First-principles data

Task: estimate the DFT-r2SCAN result for cotunnite-type PbBr₂.
Answer: unit-cell volume 378.0 Å³ and number of atoms in the cell 12

Q: What does DFT-PBEsol give for MnAu₂ in C2/m?
A: The conventional cell volume (Z = 4) is 192.4 Å³.

Task: estimate the DFT-PBEsol result for Th₄N₂Bi₂SO in C222.
Answer: unit-cell volume (Z = 2) 453.8 Å³ and volume per atom 22.69 Å³

Task: estimate the DFT-r2SCAN result for SbAs₃S₄Te₂ in Cm.
Answer: unit cell volume 633.5 Å³ and number of formula units Z 2

Task: estimate the DFT-PBEsol result for Cs₃RbAu₂AsP in Pm.
Answer: unit cell volume 268.0 Å³ and number of formula units Z 1

Task: estimate the DFT-PBEsol result for ordered Ru₂Ge₀.₅Si₀.₅ in P6̄m2.
Answer: volume of the unit cell 80.29 Å³ and number of atoms in the cell 6

Q: What does vdW-DF-cx give for chalcopyrite CdSnP2 in I-42d?
A: The unit cell volume (16 atoms) is 403.8 Å³ and the volume per atom is 25.24 Å³.

Q: What does DFT (LDA) give for tetragonal SnO?
A: The cell volume (4 atoms) is 66.66 Å³ and the volume per atom is 16.67 Å³.

Q: What does DFT-PBE give for Cu₃TaSe₃S in R3m?
A: The unit cell volume (hexagonal axes) is 554.5 Å³, the number of formula units Z is 3 and the volume per atom is 23.10 Å³.

Task: estimate the DFT-r2SCAN result for AuIn in Cmcm.
Answer: volume of the unit cell (8 atoms) 168.6 Å³

Q: What does HSEsol give for Ag₃BiSe₄ in C2/m?
A: The unit cell volume is 358.4 Å³ and the number of atoms in the cell is 16.

Task: estimate the DFT-PBEsol result for BAl2Sb2As in P3m1.
Answer: conventional cell volume 286.2 Å³, number of atoms in the cell 12 and volume per atom 23.85 Å³